## GaInTeO$_6$ (space group P$\bar{3}$1c, no. 163)
r2SCAN results
In 5s PDOS per atom integrated over occupied states: 0.5
centroid of the occupied In 5s PDOS (E$_{VBM}$ = 0): -5.11 eV
In 5p PDOS per atom integrated over occupied states: 0.7
centroid of the occupied In 5p PDOS (E$_{VBM}$ = 0): -3.45 eV
Ga 4s PDOS per atom integrated over occupied states: 0.5
centroid of the occupied Ga 4s PDOS (E$_{VBM}$ = 0): -5.59 eV

## Y$_8$Te$_3$Se$_3$S (space group R$\bar{3}$m, no. 166)
r2SCAN+rVV10 results
Y 4d PDOS per atom integrated over occupied states: 2.3
Te 5s PDOS per atom integrated over occupied states: 1.6
band center ε_5s − E$_F$ of occupied Te states: -12.85 eV
Te 5p PDOS per atom integrated over occupied states: 4.5
band center ε_5p − E$_F$ of occupied Te states: -4.46 eV
Se 4p PDOS per atom integrated over occupied states: 4.5

## double perovskite strontium yttrium tantalate
r2SCAN results
Y 4d PDOS per atom integrated over occupied states: 1.2
centroid of the occupied Y 4d PDOS (E$_{VBM}$ = 0): -2.15 eV
Ta 5d PDOS per atom integrated over occupied states: 2.3
centroid of the occupied Ta 5d PDOS (E$_{VBM}$ = 0): -3.06 eV
O 2p PDOS per atom integrated over occupied states: 5.1
centroid of the occupied O 2p PDOS (E$_{VBM}$ = 0): -1.53 eV

## cobalt copper antimonide (CoCuSb) (space group P4/nmm, no. 129)
r2SCAN results
Sb 5p PDOS per atom integrated over occupied states: 3.7
band center ε_5p − E$_F$ of occupied Sb states: -3.93 eV

## rubidium cobalt chromium selenide (Rb$_2$CoCrSe$_4$) (space group Fddd, no. 70)
r2SCAN+rVV10 results
Se 4p PDOS per atom integrated over occupied states: 4.7
centroid of the occupied Se 4p PDOS (E$_{VBM}$ = 0): -2.91 eV

## NpB$_{12}$H$_{12}$ (space group P1, no. 1)
r2SCAN results
Np 6d PDOS per atom integrated over occupied states: 1.2
centroid of the occupied Np 6d PDOS (E$_{VBM}$ = 0): -7.37 eV
Np 5f PDOS per atom integrated over occupied states: 4.7
centroid of the occupied Np 5f PDOS (E$_{VBM}$ = 0): -0.99 eV
B 2p PDOS per atom integrated over occupied states: 2.3
centroid of the occupied B 2p PDOS (E$_{VBM}$ = 0): -7.50 eV

## intermetallic La$_8$NiIr$_5$ (space group I$\bar{4}$, no. 82)
r2SCAN results
Ir 5d PDOS per atom integrated over occupied states: 8.1
band center ε_5d − E$_F$ of occupied Ir states: -2.32 eV

## Cu6Zn8Ga (space group R-3)
r2SCAN results
Ga 4p PDOS per atom integrated over occupied states: 3.1
band center ε_4p − E$_F$ of occupied Ga states: -3.68 eV

## Cu3Sn (space group R-3m)
r2SCAN results
Cu 3d PDOS per atom integrated over occupied states: 9.8
band center ε_3d − E$_F$ of occupied Cu states: -3.04 eV
Sn 5s PDOS per atom integrated over occupied states: 1.6
band center ε_5s − E$_F$ of occupied Sn states: -7.01 eV
Sn 5p PDOS per atom integrated over occupied states: 2.9
band center ε_5p − E$_F$ of occupied Sn states: -3.92 eV

## C$_{14}$H$_{12}$F$_2$MnO$_6$ (space group P2$_1$/c, no. 14)
r2SCAN+rVV10 results
O 2p PDOS per atom integrated over occupied states: 4.8
centroid of the occupied O 2p PDOS (E$_{VBM}$ = 0): -4.99 eV
F 2p PDOS per atom integrated over occupied states: 5.0
centroid of the occupied F 2p PDOS (E$_{VBM}$ = 0): -6.95 eV

## intermetallic La$_2$ZnGa$_{10}$ (space group I4/mmm, no. 139)
r2SCAN results
Ga 4s PDOS per atom integrated over occupied states: 1.1
band center ε_4s − E$_F$ of occupied Ga states: -6.94 eV
Ga 4p PDOS per atom integrated over occupied states: 2.1
band center ε_4p − E$_F$ of occupied Ga states: -3.85 eV

## Y5Ir2In4 (space group Pbam)
r2SCAN results
Y 4d PDOS per atom integrated over occupied states: 2.1
band center ε_4d − E$_F$ of occupied Y states: -2.20 eV
Ir 5d PDOS per atom integrated over occupied states: 8.1
band center ε_5d − E$_F$ of occupied Ir states: -2.42 eV
In 5s PDOS per atom integrated over occupied states: 1.2
band center ε_5s − E$_F$ of occupied In states: -5.79 eV

## EuCaP$_2$O$_7$ (space group P$\bar{1}$, no. 2)
r2SCAN results
O 2p PDOS per atom integrated over occupied states: 4.9
centroid of the occupied O 2p PDOS (E$_{VBM}$ = 0): -7.29 eV

## potassium lead fluoride (K$_2$PbF$_4$) (space group Pbam, no. 55)
r2SCAN results
F 2p PDOS per atom integrated over occupied states: 5.7
centroid of the occupied F 2p PDOS (E$_{VBM}$ = 0): -2.48 eV

## barium gallium iodide (BaGa$_2$I$_8$) (space group C2/m, no. 12)
r2SCAN+rVV10 results
Ba 5p PDOS per atom integrated over occupied states: 6.0
centroid of the occupied Ba 5p PDOS (E$_{VBM}$ = 0): -12.76 eV
Ga 4s PDOS per atom integrated over occupied states: 1.1
centroid of the occupied Ga 4s PDOS (E$_{VBM}$ = 0): -6.80 eV
Ga 4p PDOS per atom integrated over occupied states: 1.8
I 5p PDOS per atom integrated over occupied states: 5.3

## lanthanum ruthenium carbide (La$_7$Ru$_4$C$_9$) (space group C2/m, no. 12)
r2SCAN results
La 5d PDOS per atom integrated over occupied states: 2.0
band center ε_5d − E$_F$ of occupied La states: -2.70 eV
La 4f PDOS per atom integrated over occupied states: 0.2
band center ε_4f − E$_F$ of occupied La states: -2.16 eV
Ru 4d PDOS per atom integrated over occupied states: 7.0
band center ε_4d − E$_F$ of occupied Ru states: -3.30 eV